r2SCAN meta-GGA predicts that ZrGeO4 (space group #141) (biaxial ε∥ = +0.5%, (001) plane) has an εzz (z normal to the (001) plane) of -0.324 %.
r2SCAN meta-GGA predicts that TiFe4Si3 (space group #123) (biaxial ε∥ = -1%, (001) plane) has an εzz (z normal to the (001) plane) of 0.594 %.